According to WC, Ge incorporated on the Si sublattice (9-fold site) in Sc2ZrNi4Si4 (space group Immm, #71) (dopant: Ge, 25%) has a density of states within about 0.4 eV of the Fermi level of 0.518 states/eV per atom.
At the HSE06 level, AuCuFe2O4 (space group P-6m2, #187) shows a largest spin moment on one atom of 4.211 μB.
According to r2SCAN, Ba2NiN2 (space group I4/mmm, #139) (T = 300 K) has a lattice thermal conductivity within one 100 nm grain (a) of 2.5 W/(m K), a lattice thermal conductivity within one 100 nm grain (b) of 2.5 W/(m K) and a lattice thermal conductivity within one 100 nm grain (c) of 2.7 W/(m K).
At the MACE-MPA-0 (machine-learned potential) level, InAl4P4As (space group R3m, #160) (remark: without LO-TO splitting) shows a top optical phonon of 441 cm-1.
At the r²SCAN + SOC level, V7Fe6 (space group R-3m, #166) shows a magnetic anisotropy constant of 0.87 MJ/m³, a magnetic anisotropy energy of 0.080 meV per magnetic atom, a magnetic hardness parameter of 1.63, a bound on the energy product of 83 kJ/m³ and a spin magnetisation of 0.64 T.
According to r²SCAN+rVV10, orthorhombic LaCrO3(001) deposited on cubic Xe(110) has a work of separation of 0.21 J/m², a shortest distance across of 3.50 Å and an interface dipole of 0.55 eV.
According to r2SCAN, YNiCu2Ga (space group Imm2, #44) has a mean Bader basin volume (Y) of 15.3 Å³, a mean Bader basin volume (Ni) of 16.4 Å³, a mean Bader basin volume (Cu) of 15.7 Å³ and a mean Bader basin volume (Ga) of 16.1 Å³.
According to BEEF-vdW, HfTiCu (space group P4/mmm, #123) (remark: doubtful: the average over energy may be far from the value at the Fermi level itself, and can even change the other way) has a density of states within about 0.2 eV of the Fermi level of 0.606 states/eV per atom.